DFT results

r2SCAN gives YIrSi (Pnma, #62) a vibrational entropy (50 K) of 9.0 J/(mol K), a vibrational entropy (100 K) of 30.9 J/(mol K), a vibrational entropy (200 K) of 68.4 J/(mol K), a vibrational entropy (298 K) of 94.5 J/(mol K), a vibrational entropy (600 K) of 144.6 J/(mol K) and a vibrational entropy (1000 K) of 182.4 J/(mol K).
r2SCAN gives Heusler Cu2MnIn a vibrational entropy (50 K) of 20.0 J/(mol K), a vibrational entropy (100 K) of 57.6 J/(mol K), a vibrational entropy (200 K) of 114.8 J/(mol K), a vibrational entropy (298 K) of 152.4 J/(mol K), a vibrational entropy (600 K) of 220.4 J/(mol K) and a vibrational entropy (1000 K) of 271.2 J/(mol K).
r2SCAN+rVV10 predicts that Eu4OCl6 (P6_3mc, #186) has a vibrational entropy (50 K) of 62 J/(mol K), a vibrational entropy (100 K) of 164 J/(mol K), a vibrational entropy (200 K) of 317 J/(mol K), a vibrational entropy (298 K) of 417 J/(mol K), a vibrational entropy (600 K) of 603 J/(mol K) and a vibrational entropy (1000 K) of 742 J/(mol K).
r2SCAN predicts that Co3Al3Si (R-3m, #166) has a vibrational entropy (50 K) of 4.9 J/(mol K), a vibrational entropy (100 K) of 32.9 J/(mol K), a vibrational entropy (200 K) of 102.2 J/(mol K), a vibrational entropy (298 K) of 158.2 J/(mol K), a vibrational entropy (600 K) of 271.6 J/(mol K) and a vibrational entropy (1000 K) of 358.4 J/(mol K).
r2SCAN+U gives Cu2FeAlO4 (P-3m1, #164) a vibrational entropy (50 K) of 11.2 J/(mol K), a vibrational entropy (100 K) of 40.0 J/(mol K), a vibrational entropy (200 K) of 99.2 J/(mol K), a vibrational entropy (298 K) of 152.8 J/(mol K), a vibrational entropy (600 K) of 271.2 J/(mol K) and a vibrational entropy (1000 K) of 368.0 J/(mol K).
r2SCAN+U gives CoGeO3 (C2/c, #15) a vibrational entropy (50 K) of 4.0 J/(mol K), a vibrational entropy (100 K) of 20.0 J/(mol K), a vibrational entropy (200 K) of 57.5 J/(mol K), a vibrational entropy (298 K) of 90.5 J/(mol K), a vibrational entropy (600 K) of 163.5 J/(mol K) and a vibrational entropy (1000 K) of 224.0 J/(mol K).
r2SCAN gives Sc6MoO12 (R-3, #148) a vibrational entropy (50 K) of 13 J/(mol K), a vibrational entropy (100 K) of 63 J/(mol K), a vibrational entropy (200 K) of 200 J/(mol K), a vibrational entropy (298 K) of 325 J/(mol K), a vibrational entropy (600 K) of 608 J/(mol K) and a vibrational entropy (1000 K) of 838 J/(mol K).
r2SCAN predicts that ScIr3B4 (P6_3/m, #176) has a vibrational entropy (50 K) of 10.4 J/(mol K), a vibrational entropy (100 K) of 43.2 J/(mol K), a vibrational entropy (200 K) of 109.6 J/(mol K), a vibrational entropy (298 K) of 164.8 J/(mol K), a vibrational entropy (600 K) of 285.6 J/(mol K) and a vibrational entropy (1000 K) of 382.4 J/(mol K).
r2SCAN predicts that HfZrO4 (P-1, #2) has a vibrational entropy (50 K) of 4.8 J/(mol K), a vibrational entropy (100 K) of 22.8 J/(mol K), a vibrational entropy (200 K) of 67.2 J/(mol K), a vibrational entropy (298 K) of 107.4 J/(mol K), a vibrational entropy (600 K) of 196.2 J/(mol K) and a vibrational entropy (1000 K) of 268.8 J/(mol K).
r2SCAN+rVV10 predicts that Zn2Sn2Sb3As (C2, #5) has a vibrational entropy (50 K) of 52.8 J/(mol K), a vibrational entropy (100 K) of 130.4 J/(mol K), a vibrational entropy (200 K) of 245.6 J/(mol K), a vibrational entropy (298 K) of 320.0 J/(mol K), a vibrational entropy (600 K) of 456.0 J/(mol K) and a vibrational entropy (1000 K) of 557.6 J/(mol K).
r2SCAN+rVV10 predicts that Cd4TeSe3 (Pmm2, #25) has a vibrational entropy (50 K) of 73.6 J/(mol K), a vibrational entropy (100 K) of 159.2 J/(mol K), a vibrational entropy (200 K) of 278.4 J/(mol K), a vibrational entropy (298 K) of 354.4 J/(mol K), a vibrational entropy (600 K) of 491.2 J/(mol K) and a vibrational entropy (1000 K) of 592.8 J/(mol K).
r2SCAN gives T2-phase Ta5GeB2 a vibrational entropy (50 K) of 12.8 J/(mol K), a vibrational entropy (100 K) of 56.8 J/(mol K), a vibrational entropy (200 K) of 142.4 J/(mol K), a vibrational entropy (298 K) of 206.4 J/(mol K), a vibrational entropy (600 K) of 334.4 J/(mol K) and a vibrational entropy (1000 K) of 433.6 J/(mol K).